DFT results

| formula | symmetry | method | average QTAIM charge of Cs [e] | average QTAIM charge of Ag [e] | average QTAIM charge of I [e] |
|---|---|---|---|---|---|
| CsAg2I3 | Pnma | r2SCAN+rVV10 | 0.83 | 0.30 | -0.48 |